Computed values

Ti3Cu (Pm-3n) | r²SCAN | formation energy: -0.05 eV/atom
TbMo6Se8 Chevrel phase | r²SCAN | elastic constant (C15): 1.9 GPa
Ba2Y2O5 (C2/m), -3% uniaxial deformation along [100] | MACE-MPA-0 (machine-learned potential) | volume: 17.7 Å³/atom
BaNi2In (Cmcm) | r²SCAN with spin–orbit coupling | magnetic anisotropy constant: 0.25 MJ/m³ | magnetic anisotropy energy: 0.074 meV per magnetic atom | spin magnetisation: 0.08 T
Ag7Al3 (Pmmn), (010) facet | r²SCAN | work function: 4.64 eV
AgSnTeS4 (Imma) | r²SCAN | interband ε2 (3 eV): 14 | interband ε2 (5 eV): 7.9
BeB2C2 (Pmmn) | r²SCAN | volume: 7.8 Å³/atom
GdAu2Ge2 (I4/mmm) | GGA-PBEsol | magnetic moment: 1.38 μB/atom